{"compound": "cubic Ga4Ni4Ba3", "space_group": "No. 217", "method": "r2SCAN meta-GGA", "mean Bader basin volume (Ba) [Å³]": 25.7, "mean Bader basin volume (Ni) [Å³]": 16.4, "mean Bader basin volume (Ga) [Å³]": 22.0}
{"compound": "hexagonal RuMn2", "space_group": "No. 194", "method": "r2SCAN meta-GGA", "mean Bader basin volume (Mn) [Å³]": 10.8, "mean Bader basin volume (Ru) [Å³]": 16.9}
{"compound": "orthorhombic Ga3PdCa4", "space_group": "No. 25", "method": "r2SCAN meta-GGA", "mean Bader basin volume (Ca) [Å³]": 16.0, "mean Bader basin volume (Pd) [Å³]": 35.7, "mean Bader basin volume (Ga) [Å³]": 35.0}
{"compound": "monoclinic SnPb2CaBr8", "space_group": "No. 10", "method": "r2SCAN+rVV10", "mean Bader basin volume (Ca) [Å³]": 14.0, "mean Bader basin volume (Pb) [Å³]": 25.3, "mean Bader basin volume (Sn) [Å³]": 23.6, "mean Bader basin volume (Br) [Å³]": 40.4}
{"compound": "Y2NiRh3Ge4", "space_group": "P-4m2", "method": "r2SCAN meta-GGA", "mean Bader basin volume (Y) [Å³]": 15.4, "mean Bader basin volume (Ni) [Å³]": 13.9, "mean Bader basin volume (Rh) [Å³]": 18.8, "mean Bader basin volume (Ge) [Å³]": 17.4}
{"compound": "Am2OI3", "space_group": "C2/m", "method": "r2SCAN+rVV10", "mean Bader basin volume (Am) [Å³]": 22.3, "mean Bader basin volume (O) [Å³]": 15.3, "mean Bader basin volume (I) [Å³]": 44.1}
{"compound": "tetragonal Ni2Mg2La", "space_group": "No. 139", "method": "r2SCAN meta-GGA", "mean Bader basin volume (La) [Å³]": 23.3, "mean Bader basin volume (Mg) [Å³]": 7.7, "mean Bader basin volume (Ni) [Å³]": 29.4}
{"compound": "rhombohedral Zn12Au6Rh", "space_group": "No. 166", "method": "r2SCAN meta-GGA", "mean Bader basin volume (Rh) [Å³]": 15.3, "mean Bader basin volume (Au) [Å³]": 21.4, "mean Bader basin volume (Zn) [Å³]": 13.6}
{"compound": "monoclinic Zn2LiNaF6", "space_group": "No. 15", "method": "r2SCAN meta-GGA", "mean Bader basin volume (Na) [Å³]": 8.6, "mean Bader basin volume (Li) [Å³]": 3.0, "mean Bader basin volume (Zn) [Å³]": 10.7, "mean Bader basin volume (F) [Å³]": 16.8}
{"compound": "monoclinic Ga8Ni3Zr3", "space_group": "No. 12", "method": "r2SCAN meta-GGA", "mean Bader basin volume (Zr) [Å³]": 14.8, "mean Bader basin volume (Ni) [Å³]": 14.7, "mean Bader basin volume (Ga) [Å³]": 16.1}
{"compound": "orthorhombic V3GeC", "space_group": "No. 63", "method": "r2SCAN meta-GGA", "mean Bader basin volume (V) [Å³]": 10.1, "mean Bader basin volume (Ge) [Å³]": 18.5, "mean Bader basin volume (C) [Å³]": 10.8}
{"compound": "rhombohedral Rh3MgTl2F12", "space_group": "No. 166", "method": "r2SCAN meta-GGA", "mean Bader basin volume (Tl) [Å³]": 34.1, "mean Bader basin volume (Mg) [Å³]": 4.4, "mean Bader basin volume (Rh) [Å³]": 12.9, "mean Bader basin volume (F) [Å³]": 14.1}